monoclinic Pr3Si2S8I [C2/c], temperature: 300 K by r2SCAN meta-GGA -> κ_L,a 0.96 W/(m·K), κ_lat (b axis) 1.1 W/(m·K), κ_L along c 1.1 W/(m·K)
tetragonal ordered In0.5Al0.5Pb [P4/mmm] by r2SCAN meta-GGA -> lowest zone-center optical phonon frequency (negative if imaginary) 31.07 cm⁻¹
CaFe2(P2O7)2 [P-1] by r2SCAN+U shifted to the HSE06 gap -> long-wavelength index of refraction 1.73, ε_inf 3.00, refractive index n (λ = 589 nm) 1.77, birefringence Δn at long wavelengths 0.059, birefringence at a wavelength of 589 nm 0.071, ν_d 27
trigonal ZnTcF6 [P-31c] by r2SCAN meta-GGA -> magnetic moment 0.00 μB per atom